Computed values

hexagonal Ta5Ge3B (No. 193); PBE; mass density: 13.57 g/cm3; energy relative to competing phases: -16 meV per atom; cohesive energy E_c: 6.91 eV per atom; DOS(E_F): 0.46 per eV per atom
hexagonal Sc6Pt2Be (No. 189); r2SCAN; magnetic moment: 0.00 Bohr magnetons per atom
tetragonal LiTbNiSb2 (No. 129); r2SCAN; mass density: 7.34 g/cm3; energy relative to competing phases: 119 meV per atom; DOS(E_F): 0.24 per eV per atom
PbCrO4 (I41/a); HSE06; calculated E_gap: 2.57 eV [experiment: PbCrO4 (P21/c): band gap = 2.3 eV]
cubic MgRh2Ga (No. 225); PBEsol; mass density: 9.05 g/cm3; DOS(E_F): 0.29 per eV per atom
rock salt scandium mononitride (No. 225), +2.25% biaxial strain in the (001) plane; r2SCAN; strain energy per atom: 15.45 meV per atom; mean in-plane stress (negative in compression): 9.145 GPa
Ba2CaOsO6 (Fm-3m); r2SCAN; reaction energy for O2 evolution: 5.24 eV per molecule; mass of O2 liberated in step 1 per unit mass of starting material: 8.0 %
BaGa2H2 (P-3m1), O substituting for H, 1 in 12; SevenNet-0 (machine-learned potential); energy of substitution: -2.89 eV